r²SCAN+U run on Cs₂CuNi₃F₁₂ (No. 166) finished: cell volume (hexagonal axes, Z = 3) = 790.0 Å³, volume per atom = 14.63 Å³
SevenNet-0+D3(BJ) (machine-learned potential) run on BaSrSe2O6 (R-3) finished: cell volume (hexagonal axes) = 547.2 Å³, number of formula units Z = 3
DFT (PBEsol) run on Cd₃AuP₆ (No. 2) finished: cell volume = 201.7 Å³, number of formula units Z = 1
DFT (r2SCAN) run on V₂Ni₃Ru₃ (No. 47) finished: cell volume (8 atoms) = 97.36 Å³
r²SCAN+rVV10 run on MoAu5 (Cmmm) (remark: not the ground state) finished: cell volume (12 atoms) = 207.4 Å³
r²SCAN+rVV10 run on Cs₃Na₂SnP₃ (No. 64) finished: cell volume (Z = 8) = 2231 Å³, volume per atom = 30.99 Å³
MACE-MPA-0 (machine-learned potential) run on Cd₂HgZnSe₄ (No. 82) finished: cell volume = 458.1 Å³, number of formula units Z = 2
DFT (r2SCAN) run on Cu₂CoO₃ (No. 59) finished: cell volume = 120.6 Å³, number of atoms in the cell = 12
DFT (r2SCAN) run on Ir₈Te₉S₃ (No. 1) finished: cell volume = 419.8 Å³, number of atoms in the cell = 20
DFT (PBE) run on NaMnSi₂O₆ clinopyroxene finished: cell volume (Z = 4) = 439.2 Å³
DFT (r2SCAN) run on Y₂OsIr₃B₄ (No. 5) finished: cell volume = 291.8 Å³, number of atoms in the cell = 20
DFT (r2SCAN) run on PaTc2Al (P4/mmm) finished: cell volume (Z = 1) = 67.76 Å³
PET-OMat-S (machine-learned potential) run on LaTaN₂O (No. 26) finished: cell volume = 135.5 Å³, number of formula units Z = 2
PET-OMat-S (machine-learned potential) run on Zr₂Co₂Cu (No. 71) finished: cell volume (10 atoms) = 154.4 Å³
DFT (r2SCAN) run on Hf2Nb3RuN6 (Amm2) finished: cell volume (24 atoms) = 265.5 Å³
r²SCAN+U run on LiGdMg₂Mo₆O₁₆ (No. 156) finished: cell volume (Z = 1) = 326.0 Å³, volume per atom = 12.54 Å³